Simulation summary

Task: estimate the r2SCAN's bands fitted to HSE06's (with spin-orbit coupling) result for tetragonal Ag2InAlSe4 (I-4, No. 82).
Answer: bandgap of the input band structure (HSE06 with SOC) 1.57 eV

Q: What does r2SCAN's bands fitted to HSE06's (with spin-orbit coupling) give for rhombohedral PbSnGe2Te4 (R3m, No. 160) (temperature: 600, bands: hse06, carriers: electrons, doping: 19)?
A: The bandgap of the input band structure (HSE06 with SOC) is 0.45 eV.

Q: What does r2SCAN's bands fitted to HSE06's (with spin-orbit coupling) give for PbCuScS3 (Cmcm) (temperature: 900, bands: hse06, carriers: electrons, doping: 19)?
A: The bandgap of the input band structure (HSE06 with SOC) is 1.75 eV.